At the r²SCAN level, a random alloy of Sc2S2.65Se0.35 (space group Fddd) shows a mixing energy of 2.8 meV atom⁻¹, an interaction parameter Ω of 0.046 eV per shared site, a mass density of 3.10 g/cm³ and a relative volume deviation from Vegard's law of 0.0 %. At the r²SCAN level, Ca2Sn3 (space group P4/mbm) shows a shortest Sn–Sn bond length of 2.87 Å and a Ca–Sn nearest-neighbor distance of 3.22 Å. According to r2SCAN+U shifted to the HSE06 gap, Na3VP3O9N (space group P213) has a n(0) of 1.62, a high-frequency dielectric constant of 2.64, a n at 589 nm of 1.64, an Abbe's number of 50, a direct absorption onset at α = 1 μm⁻¹ of 3.45 eV and a calculated absorption onset relative to the band gap of 0.02 eV. At the r2SCAN + SOC level, C14H14N2O (space group P-1) shows a bandgap (r2SCAN, SOC included) of 2.22 eV. According to r²SCAN, Sc4GeAs2P (space group P2/m) has a reflection dip wavelength λ_dip of 620 nm and a reflectivity at the dip of 36 %. According to r²SCAN, Ni5Zn4 (space group I4/mmm) has a spectral reflectance R(λ) at 450 nm of 52 %, a spectral reflectance R(λ) at 550 nm of 59 %, a spectral reflectance R(λ) at 633 nm of 67 % and a spectral reflectance R(λ) at 650 nm of 68 %. At the r²SCAN level, In2Ta3Se6 (space group R32) shows a calculated band gap including spin-orbit coupling of 0.00 eV. According to r2SCAN+rVV10, CaAu(BF4)F6 (space group R-3) has a sliding barrier ΔE_slide of 1.68 meV/Å^2 and a sliding energy barrier (higher value if there are two interlayer gaps) of 1.68 meV/Å^2. At the r²SCAN level, AgAuSn4 (space group P2/m) shows a DOS at EF of 0.43 per eV per atom. At the r2SCAN + SOC level, YCl3 (space group C2/m) shows a VB spin splitting of 0.00 meV, a valence-band spin-splitting constant of 0.00 eV Å, a conduction-band spin splitting of 0.00 meV and a conduction-band spin-splitting coefficient α of 0.00 eV Å. At the GGA-PBEsol level, Sn2OFBr (space group Cmme) shows an atomic volume of 19.7 Å³/atom. At the r2SCAN+rVV10 level, Ba2AgAlS4 (space group P21/c) shows an electron band mass of 0.51 m_0.